According to DFT (PBE), cubic ordered KMg0.5Zn0.5F3 (Fm-3m, no. 225) (remark: doubtful) has a hole conductivity effective mass (directional harmonic mean) of 4.726 m_e.
According to rSCAN, NaScSe2 (R-3m) has a hole conductivity effective mass (directional harmonic mean) of 0.397 m_e.
According to DFT (r2SCAN), sulvanite-type copper vanadium selenide has a hole conductivity effective mass (directional harmonic mean) of 0.608 m_e.
According to PBEsol+D3, zinc-blende AlP (F-43m) has a hole conductivity effective mass (directional harmonic mean) of 0.347 m_e.
At the WC level, tetragonal ordered Ga0.5Al0.5P (P-4m2, no. 115) (+2% biaxial strain parallel to (001)) shows a hole conductivity effective mass (directional harmonic mean) of 0.297 m_e, an elastic strain energy of 6.459 meV/atom and an average in-plane stress (σxx + σyy)/2 (tensile > 0) of 2.454 GPa.
According to DFT (PBE), perovskite KMgF3 (Pm-3m) (remark: doubtful) has a hole conductivity effective mass (directional harmonic mean) of 2.646 m_e.
According to rev-vdW-DF2, trigonal ordered W0.5Mo0.5Se0.75Te1.25 (P3m1, no. 156) (-1.6% biaxial strain parallel to (0001)) (remark: doubtful) has a hole conductivity effective mass (directional harmonic mean) of 0.764 m_e.
At the optB88-vdW level, α-Bi2O5Se (Aem2, no. 39) (+1.5% axial strain in the [001] direction) shows a hole conductivity effective mass (directional harmonic mean) of 1.683 m_e.
According to DFT (PBEsol), trigonal ordered Mg0.5Zn0.5S0.5Se0.5 (P3m1, no. 156) has a hole conductivity effective mass (directional harmonic mean) of 0.498 m_e.
According to DFT (LDA), rock-salt strontium selenide (Fm-3m, no. 225) has a hole conductivity effective mass (directional harmonic mean) of 0.395 m_e.
According to mBJ, villiaumite (sodium fluoride) (P = 1.5 GPa) (remark: doubtful) has a hole conductivity effective mass (directional harmonic mean) of 4.211 m_e.
According to GLLB-SC, aluminum arsenide (AlAs) (+1% biaxial strain parallel to (001)) has a hole conductivity effective mass (directional harmonic mean) of 0.273 m_e.